compound & space group & theory & remark & result \\
\hline
Ba3Sr2Au2 & C2/m & r2SCAN meta-GGA & - & elastic stiffness constant C$_{11}$ 26.6 GPa; elastic stiffness constant C$_{12}$ 9.8 GPa; elastic stiffness constant C$_{13}$ 8.4 GPa; elastic stiffness constant C$_{22}$ 36.1 GPa; elastic stiffness constant C$_{23}$ 10.3 GPa; elastic stiffness constant C$_{33}$ 29.0 GPa \\
CuCoIrS4 & Imma & r2SCAN meta-GGA & - & elastic stiffness constant C$_{44}$ 42.8 GPa; elastic stiffness constant C$_{55}$ 31.2 GPa; elastic stiffness constant C$_{66}$ 49.4 GPa \\
C10H18N2NiO8 & P21/c & r2SCAN+rVV10 & - & elastic stiffness constant C$_{44}$ 9.3 GPa; elastic stiffness constant C$_{55}$ 14.1 GPa; elastic stiffness constant C$_{66}$ 9.3 GPa; elastic stiffness constant C$_{15}$ -1.9 GPa; elastic stiffness constant C$_{25}$ -2.3 GPa; elastic stiffness constant C$_{35}$ -14.2 GPa \\
C$_{22}$H$_{32}$N$_2$O$_5$ & P1 & r2SCAN+rVV10 & - & elastic stiffness constant C$_{24}$ 1.2 GPa; elastic stiffness constant C$_{25}$ 0.1 GPa; elastic stiffness constant C$_{26}$ -2.2 GPa; elastic stiffness constant C$_{34}$ 1.5 GPa; elastic stiffness constant C$_{35}$ -0.9 GPa; elastic stiffness constant C$_{36}$ -0.1 GPa \\
Fe$_3$PdP$_8$ & P2/m & r2SCAN meta-GGA & - & elastic stiffness constant C$_{46}$ -4.5 GPa \\
Sc$_2$GeTe$_4$ & C2/m & r2SCAN+rVV10 & - & elastic stiffness constant C$_{44}$ 24.7 GPa; elastic stiffness constant C$_{55}$ 23.7 GPa; elastic stiffness constant C$_{66}$ 27.0 GPa; elastic stiffness constant C$_{15}$ -5.7 GPa; elastic stiffness constant C$_{25}$ -0.3 GPa; elastic stiffness constant C$_{35}$ 2.0 GPa \\
Na2OsO5 & Cc & r2SCAN meta-GGA & - & elastic stiffness constant C$_{11}$ 67.3 GPa; elastic stiffness constant C$_{12}$ 26.7 GPa; elastic stiffness constant C$_{13}$ 25.7 GPa; elastic stiffness constant C$_{22}$ 68.0 GPa; elastic stiffness constant C$_{23}$ 16.9 GPa; elastic stiffness constant C$_{33}$ 36.9 GPa \\
Co$_4$Al & I4/m & r2SCAN meta-GGA & - & elastic stiffness constant C$_{11}$ 259 GPa; elastic stiffness constant C$_{12}$ 128 GPa; elastic stiffness constant C$_{13}$ 159 GPa; elastic stiffness constant C$_{33}$ 240 GPa; elastic stiffness constant C$_{44}$ 132 GPa; elastic stiffness constant C$_{66}$ 109 GPa \\
La$_4$RhIrAu$_2$ & P2/m & r2SCAN meta-GGA & - & elastic stiffness constant C$_{11}$ 96.4 GPa; elastic stiffness constant C$_{12}$ 47.3 GPa; elastic stiffness constant C$_{13}$ 51.0 GPa; elastic stiffness constant C$_{22}$ 97.7 GPa; elastic stiffness constant C$_{23}$ 51.5 GPa; elastic stiffness constant C$_{33}$ 83.6 GPa \\
Rh$_3$Cu$_4$ & I4/mmm & r2SCAN meta-GGA & - & elastic stiffness constant C$_{11}$ 296 GPa; elastic stiffness constant C$_{12}$ 153 GPa; elastic stiffness constant C$_{13}$ 178 GPa; elastic stiffness constant C$_{33}$ 217 GPa; elastic stiffness constant C$_{44}$ 123 GPa; elastic stiffness constant C$_{66}$ 87.6 GPa \\
C$_8$H$_5$Mn$_2$NO$_8$ & P$\bar{1}$ & r2SCAN+rVV10 & - & elastic stiffness constant C$_{11}$ 66.1 GPa; elastic stiffness constant C$_{12}$ 24.5 GPa; elastic stiffness constant C$_{13}$ 22.7 GPa; elastic stiffness constant C$_{22}$ 81.8 GPa; elastic stiffness constant C$_{23}$ 25.0 GPa; elastic stiffness constant C$_{33}$ 51.9 GPa \\
Y$_6$GeSe$_2$S$_3$ & C2/m & r2SCAN meta-GGA & - & elastic stiffness constant C$_{44}$ 72.7 GPa; elastic stiffness constant C$_{55}$ 72.5 GPa; elastic stiffness constant C$_{66}$ 53.7 GPa; elastic stiffness constant C$_{15}$ -24.2 GPa; elastic stiffness constant C$_{25}$ 24.1 GPa; elastic stiffness constant C$_{35}$ 0.5 GPa \\
Ca2IrGa2 & C2/m & r2SCAN meta-GGA & - & elastic stiffness constant C$_{44}$ 36.1 GPa; elastic stiffness constant C$_{55}$ 24.5 GPa; elastic stiffness constant C$_{66}$ 34.2 GPa; elastic stiffness constant C$_{15}$ -6.5 GPa; elastic stiffness constant C$_{25}$ 6.1 GPa; elastic stiffness constant C$_{35}$ -3.9 GPa \\
CuAu$_4$Si & P$\bar{1}$ & r2SCAN meta-GGA & - & elastic stiffness constant C$_{44}$ 34.8 GPa; elastic stiffness constant C$_{55}$ 25.6 GPa; elastic stiffness constant C$_{66}$ 27.7 GPa; elastic stiffness constant C$_{14}$ -4.8 GPa; elastic stiffness constant C$_{15}$ 6.6 GPa; elastic stiffness constant C$_{16}$ -3.8 GPa \\
Mn3GeS7 & P1 & r2SCAN+rVV10 & - & elastic stiffness constant C$_{24}$ -1.2 GPa; elastic stiffness constant C$_{25}$ -2.7 GPa; elastic stiffness constant C$_{26}$ -1.3 GPa; elastic stiffness constant C$_{34}$ 0.4 GPa; elastic stiffness constant C$_{35}$ -0.5 GPa; elastic stiffness constant C$_{36}$ -0.1 GPa \\
AgSn$_5$Te$_6$ & C2/m & r2SCAN+rVV10 & - & elastic stiffness constant C$_{46}$ 12.1 GPa \\
Tb$_2$Co(SO$_4$)$_2$(TeO$_3$)$_2$ & P$\bar{1}$ & r2SCAN+U & - & elastic stiffness constant C$_{11}$ 108 GPa; elastic stiffness constant C$_{12}$ 24.6 GPa; elastic stiffness constant C$_{13}$ 40.5 GPa; elastic stiffness constant C$_{22}$ 107 GPa; elastic stiffness constant C$_{23}$ 37.6 GPa; elastic stiffness constant C$_{33}$ 80.7 GPa \\
C6H8Cu2Mo3N6O10 & P-1 & r2SCAN+rVV10 & - & elastic stiffness constant C$_{45}$ 0.8 GPa; elastic stiffness constant C$_{46}$ -6.6 GPa; elastic stiffness constant C$_{56}$ 2.3 GPa \\
W$_8$Mo & I4/mmm & r2SCAN meta-GGA & - & elastic stiffness constant C$_{11}$ 548 GPa; elastic stiffness constant C$_{12}$ 197 GPa; elastic stiffness constant C$_{13}$ 198 GPa; elastic stiffness constant C$_{33}$ 547 GPa; elastic stiffness constant C$_{44}$ 146 GPa; elastic stiffness constant C$_{66}$ 147 GPa \\
NaCu2(SeO4)2(OH)2 & C2/m & r2SCAN meta-GGA & - & elastic stiffness constant C$_{11}$ 73.3 GPa; elastic stiffness constant C$_{12}$ 31.6 GPa; elastic stiffness constant C$_{13}$ 30.0 GPa; elastic stiffness constant C$_{22}$ 82.6 GPa; elastic stiffness constant C$_{23}$ 38.9 GPa; elastic stiffness constant C$_{33}$ 79.2 GPa \\
Y4IrCu3 & Pmm2 & r2SCAN meta-GGA & - & elastic stiffness constant C$_{11}$ 100 GPa; elastic stiffness constant C$_{12}$ 66.7 GPa; elastic stiffness constant C$_{13}$ 62.2 GPa; elastic stiffness constant C$_{22}$ 114 GPa; elastic stiffness constant C$_{23}$ 71.8 GPa; elastic stiffness constant C$_{33}$ 108 GPa \\
W$_2$Mo$_5$ & C2/m & r2SCAN meta-GGA & - & elastic stiffness constant C$_{11}$ 495 GPa; elastic stiffness constant C$_{12}$ 173 GPa; elastic stiffness constant C$_{13}$ 191 GPa; elastic stiffness constant C$_{22}$ 512 GPa; elastic stiffness constant C$_{23}$ 173 GPa; elastic stiffness constant C$_{33}$ 494 GPa \\
Cu$_8$Zn$_2$Ge & C2/m & r2SCAN meta-GGA & - & elastic stiffness constant C$_{44}$ 80.7 GPa; elastic stiffness constant C$_{55}$ 24.2 GPa; elastic stiffness constant C$_{66}$ 80.3 GPa; elastic stiffness constant C$_{15}$ -21.6 GPa; elastic stiffness constant C$_{25}$ 1.4 GPa; elastic stiffness constant C$_{35}$ 20.8 GPa \\
MgInSn & I4mm & r2SCAN meta-GGA & elastically unstable & elastic stiffness constant C$_{11}$ 61.2 GPa; elastic stiffness constant C$_{12}$ 39.4 GPa; elastic stiffness constant C$_{13}$ 40.2 GPa; elastic stiffness constant C$_{33}$ 50.0 GPa; elastic stiffness constant C$_{44}$ -25.5 GPa; elastic stiffness constant C$_{66}$ 5.0 GPa \\